Calculated properties

[r²SCAN] TiNbNi2Cu2 in P-3m1: volume of the unit cell = 77.36 Å³, number of atoms in the cell = 6
[r²SCAN] NaPbLaBr6 in P3: volume of the unit cell (Z = 1) = 262.9 Å³
[r²SCAN] LuGa(BO3)2 in R-3: volume of the unit cell (hexagonal axes, 30 atoms) = 295.5 Å³, volume per atom = 9.850 Å³
[r²SCAN] Ti2Ta4Ni3 in I4/mcm: volume of the unit cell (36 atoms) = 545.8 Å³
[GGA-PBE] Al2GaP3O12 in C2: volume of the unit cell = 492.6 Å³, number of formula units Z = 2
[GGA-PBEsol] YPt5Al2 in I4/mmm: volume of the unit cell = 248.4 Å³, number of atoms in the cell = 16, volume per atom = 15.53 Å³
[PBE+D3(BJ)] 1T-SnSe2 in P-3m1: volume of the unit cell = 76.77 Å³, number of atoms in the cell = 3, volume per atom = 25.59 Å³
[SevenNet-l3i5 (machine-learned potential)] trirutile CoSb2O6: volume of the unit cell = 210.6 Å³, number of formula units Z = 2, volume per atom = 11.70 Å³
[r²SCAN] AgTlTe in Pnma: volume of the unit cell (12 atoms) = 342.1 Å³
[GGA-PBEsol] BaSrHfSnO6 in F-43m: volume of the unit cell (40 atoms) = 555.5 Å³
[r²SCAN+D3(BJ)] LiO2Cl in P4_2/ncm: volume of the unit cell (16 atoms) = 216.8 Å³
[r²SCAN] Mn3Zn11 in Immm: volume of the unit cell = 411.0 Å³, number of atoms in the cell = 28
[r²SCAN] Ni2AsP in P2_1/c: volume of the unit cell = 213.9 Å³, number of formula units Z = 4, volume per atom = 13.37 Å³
[r²SCAN] Mn2Pd6B in P4/mmm: volume of the unit cell (Z = 1) = 130.0 Å³
[MACE-MPA-0+D3(BJ) (machine-learned potential)] Li2TaSbO6 in R-3: volume of the unit cell (hexagonal axes, Z = 3) = 319.3 Å³
[GGA-PBE] Mn3InC in Pm-3m (remark: doubtful): volume of the unit cell (Z = 1) = 61.13 Å³
[GGA-PBEsol] ZrV3C4 in Pm-3m: volume of the unit cell = 78.27 Å³, number of atoms in the cell = 8
[MACE-MPA-0 (machine-learned potential)] ThReB4 in Cmmm: volume of the unit cell = 268.0 Å³, number of formula units Z = 4
[mBEEF] In8Al in I4/mmm: volume of the unit cell = 447.6 Å³, number of formula units Z = 2, volume per atom = 24.86 Å³
[r²SCAN] LiFeSn2O6 in C2/c (remark: not the ground state): volume of the unit cell = 482.7 Å³, number of atoms in the cell = 40
[LDA] YCl in F-43m: volume of the unit cell = 221.2 Å³, number of formula units Z = 4, volume per atom = 27.65 Å³
[GGA-PBE] Li2VNbO6 in R3: volume of the unit cell (hexagonal axes, 30 atoms) = 310.3 Å³, volume per atom = 10.34 Å³
[GGA-PBE] Li3I2Br in P4_2/mmc: volume of the unit cell = 460.7 Å³, number of formula units Z = 2
[GGA-PBE] Hf3Nb5C2N6 in Amm2: volume of the unit cell = 362.1 Å³, number of atoms in the cell = 32
[r²SCANh] zinc-blende CdTe in F-43m: volume of the unit cell = 281.8 Å³, number of formula units Z = 4
[MACE-MPA-0 (machine-learned potential)] BaLaTe2 in R-3m: volume of the unit cell (hexagonal axes) = 457.6 Å³, number of formula units Z = 3
[PET-OMAD-S (machine-learned potential)] ordered Sn0.5Ge0.5Si2N4 in Pm: volume of the unit cell (14 atoms) = 163.0 Å³, volume per atom = 11.64 Å³
[GGA-PBEsol] ScW2Al4 in I4/mmm: volume of the unit cell (14 atoms) = 228.6 Å³
[r²SCAN+rVV10] HgAu2SnSe4 in I-4: volume of the unit cell (16 atoms) = 438.1 Å³
[GGA-PBEsol] Cs4LiAgV2O8 in Cm: volume of the unit cell = 618.1 Å³, number of atoms in the cell = 32
[r²SCAN] Na2PtCuAl4Ge2 in P4mm: volume of the unit cell = 182.7 Å³, number of atoms in the cell = 10, volume per atom = 18.27 Å³
[r²SCAN] Au3Cu7 in C2/m: volume of the unit cell = 267.1 Å³, number of atoms in the cell = 20